Simulation summary

BaMgZn2Al2 (P-3m1); r2SCAN; ΔE_hull 32 meV/atom; E_coh 2.53 eV atom⁻¹; density of states at the Fermi energy 0.44 per eV per atom; unenhanced Sommerfeld coefficient γ 6.18 mJ/(mol K²); calculated density 4.19 g cm⁻³
Mo4CrMn3 (P4/mmm); PBEsol+DMFT; γ_el 88.08 mJ/(mol K²)
Zn2MnO4 (P4_322); r2SCAN+U; heat capacity at constant volume (50 K) 16.1 J/(mol K); heat capacity at constant volume (100 K) 49.0 J/(mol K); heat capacity at constant volume (200 K) 102.9 J/(mol K); heat capacity at constant volume (298 K) 132.3 J/(mol K); heat capacity at constant volume (600 K) 161.7 J/(mol K); heat capacity at constant volume (1000 K) 170.1 J/(mol K)
Ca2LaZn3 (P4/mmm); r2SCAN; ΔE_hull 34 meV/atom; E_coh 2.35 eV atom⁻¹; density of states at the Fermi energy 0.74 per eV per atom; unenhanced Sommerfeld coefficient γ 10.50 mJ/(mol K²); calculated density 4.57 g cm⁻³